{"compound": "KScS2O8", "space_group": "P-3m1", "method": "r2SCAN shifted to the HSE06 gap", "onset of direct absorption at 1 per μm [eV]": 6.27, "calculated onset above band gap [eV]": 0.15, "onset of direct absorption at 10 per μm [eV]": 6.58, "direct absorption at 589 nm [per μm]": 0.00, "efficiency of an ideal solar cell 0.5 μm thick by direct absorption [%]": 0.0}